## Ge2PBr (Pmn21), sheet, 2 layers
LDA results
cleavage energy: 0.22 J/m2

## NiBr2 (R-3m), sheet, 1 layer
PBE+D3(BJ) results
cleavage energy: 0.25 J/m2

## 1T-TiSSe (P3m1, trigonal), isolated sheet, 3 layers thick
GGA-PBEsol results
remark: doubtful: it includes the strain energy of another functional's geometry
cleavage energy: 0.10 J/m2

## InGaSSe (R3m, rhombohedral), isolated sheet, 3 layers thick
PET-OMat-S+D3(BJ) (machine-learned potential) results
cleavage energy: 0.31 J/m2

## WSSe (R3m), sheet, 1 layer
LDA results
cleavage energy: 0.22 J/m2

## LaYTe6 (Amm2, orthorhombic), isolated sheet, layer number N = 1
PBE+D3(BJ) results
cleavage energy: 0.44 J/m2

## HfSeTe (P3m1, trigonal), isolated sheet, layer number N = 1
PBE+D3(BJ) results
cleavage energy: 0.46 J/m2

## In3Se2S (Cm, monoclinic), isolated sheet, layer number N = 1
PBE+D3(BJ) results
cleavage energy: 0.30 J/m2